Calculated properties

Within r2SCAN+rVV10, Bi$_{12}$Ni$_4$La (Im-3) is found to have a formation energy of -0.1 eV/atom.
Cs$_6$Si$_{43}$H$_6$ (R32) (wavelength: 193) was studied in HSE06 with independent particles, where its absorption coefficient at 193 nm on HSE06's bands equals 175.19 per μm and its electronic permittivity by independent particles on HSE06's bands equals 11.27.
Within r2SCAN with HSE06 band edges, a Pd monovacancy (V$_{Pd}$) in BiPdHo (F-43m) (in the growth that favours it most) is found to have a formation energy with Fermi level in mid gap of 0.48 eV.
Within r2SCAN+rVV10, amorphous 60ZrO$_2$·27SiO$_2$·13SrO (remark: a learned potential made the glass) is found to have a density of 4.54 g/cm³.
InRu$_2$Y$_3$ (P4/mmm) (+1% biaxial strain in the (110) plane) was studied in DFT-HSE06, where its lowest optical phonon at the zone centre (negative if imaginary) equals 66.23 cm⁻¹.
Within DFT-r2SCAN, InPdLa$_4$ (F-43m) is found to have a bulk modulus of 46 GPa.
Ti$_2$BaO$_5$ (Pnma) was studied in r2SCANh, where its net magnetic moment equals 0.0 μB/atom.
Within DFT-r2SCAN, EuK$_4$Si$_3$O$_9$ (Ama2) is found to have a magnetisation of 0.31 T.
Hf substituting for W (site 3 of 3) in Ti5W3C4 (R3m) (1 in 12) was studied in DFT-PBEsol, where its substitution energy equals -0.7 eV.
GaZr$_4$C$_2$S (P-6m2) was studied in DFT-r2SCAN, where its absorption of a small sphere in water (400 to 700 nm) equals 16 μm²/μm³ and its absorption of a small sphere in water (700 to 1350 nm) equals 5.9 μm²/μm³.
Within DFT-r2SCAN, Zr2Si2TeS (P4mm) is found to have a formation energy of -1.1 eV/atom.
AlSiP (R3m) was studied in DFT-HSE06, where its calculated band gap equals 1.8 eV.
Ni5Ag3 (Cmmm) (on the lattice of Pd5Ag3) was studied in MVS, where its net magnetic moment equals 0.4 μB/atom.
Within DFT-r2SCAN, KVO$_2$(SO$_4$)·3H$_2$O (P2$_1$) is found to have a shear modulus of 19.9 GPa, a Young's modulus of 50.2 GPa, a Poisson ratio of 0.26, a density of 2.41 g/cm³, a hydrostatic bulk modulus of 30.5 GPa and a universal anisotropy index of 1.7.
Within evGW@r2SCAN, H$_4$GeNCl$_3$ (R3) (at 0.5 GPa) is found to have a calculated smallest direct gap of 5.055 eV.
amorphous Ga0.8In0.2O1.29N0.14 on 4H-SiC was studied in DFT-r2SCAN (remark: a learned potential made the glass), where its insulator density equals 5.459 g/cm³ and its insulator's optical permittivity equals 3.911.